With r²SCAN+rVV10 with HSE06 band edges, we obtain for H in an interstitial position in CdAg2SiTe4 (No. 121) a transition level (+/-) above E_v of 0.45 eV and a transition level (+/-) below E_c of 0.66 eV.

Calculations on substitutional S on the F site in Li2HfF6 (lithium hexafluorohafnate) (No. 162) with DD-RSH-CAM (remark: further charges may be stable) yield an acceptor level (0/-) above E_v of 8.05 eV and an acceptor level (0/-) below E_c of 6.07 eV.

With r²SCAN+rVV10 with HSE06 band edges, we obtain for antisite Zn on the Ag sublattice in InZn2AgTe4 (No. 121) a donor level (+/0) above E_v of 1.52 eV and a donor level (+/0) below E_c of 0.01 eV.

With r²SCAN with HSE06 band edges, we obtain for a vacant Ge site in Ga2ZnGeN4 (No. 121) (remark: further charges may be stable) a transition level (4+/3+) above E_v of 0.45 eV, a transition level (4+/3+) below E_c of 2.54 eV, a triple donor level (3+/2+) above E_v of 0.62 eV, a triple donor level (3+/2+) below E_c of 2.37 eV, a double donor level (2+/+) above E_v of 1.12 eV and a double donor level (2+/+) below E_c of 1.87 eV.

With PBE0, we obtain for the Hf–F complex (Hf_Si–F_i) in α-quartz silica (remark: Hf_Si–F_i(+1) can rearrange into a lower defect; the host may rearrange around Hf_Si–F_i(0); Hf_Si–F_i can rearrange into a lower defect; the host may rearrange around Hf_Si–F_i(+1)) a donor level (+/0) above E_v of 1.19 eV.

Calculations on substitutional Cl on the S site in Y2OS2 (No. 14) (site 4e at 0.18 0.63 0.58) with r²SCAN with HSE06 band edges yield a donor level (+/0) above E_v of 3.48 eV and a donor level (+/0) below E_c of 0.10 eV.

With DFT-HSE06, we obtain for Na in an interstitial position in amorphous WO3 (mean over sites) (remark: this method failed its lab check; a learned potential made the glass; the carrier often lies away from the defect) a donor level (+/0) above E_v of 3.33 eV and a donor level (+/0) below E_c of 0.44 eV.

Calculations on a native Si interstitial in kyanite (Al2SiO5) (No. 2) with DFT-HSE06 yield a transition level (4+/2+) above E_v of 3.82 eV, a transition level (4+/2+) below E_c of 3.90 eV, a transition level (2+/0) above E_v of 5.04 eV, a transition level (2+/0) below E_c of 2.67 eV, a transition level (0/2-) above E_v of 6.19 eV and a transition level (0/2-) below E_c of 1.53 eV.

With r²SCAN+rVV10 with HSE06 band edges, we obtain for substitutional Fe on the Zn site in In2ZnSe2S2 (No. 1) a donor level (+/0) above E_v of 0.85 eV and a donor level (+/0) below E_c of 1.33 eV.

With DFT-r2SCAN, we obtain for a vacancy of O next to interstitial H in MgO (Fm-3m) (remark: the atom fills the vacancy; at or just beyond a band edge in HSE06) a transition level (+/-) above E_v of 5.82 eV.

With DD-RSH-CAM, we obtain for substitutional Nb on the Zr site in Zr3Ca2O8 (No. 12) (site 4h at 0 0.26 0.5) a donor level (+/0) above E_v of 4.98 eV, a donor level (+/0) below E_c of 2.04 eV, an acceptor level (0/-) above E_v of 5.81 eV, an acceptor level (0/-) below E_c of 1.21 eV, a double acceptor level (-/2-) above E_v of 6.56 eV and a double acceptor level (-/2-) below E_c of 0.45 eV.

Calculations on substitutional F on the O site in fergusonite lutetium niobate (No. 15) (site 8f at 0.17 0.29 0.66) with r²SCAN with HSE06 band edges (remark: further charges may be stable) yield a donor level (+/0) above E_v of 4.03 eV.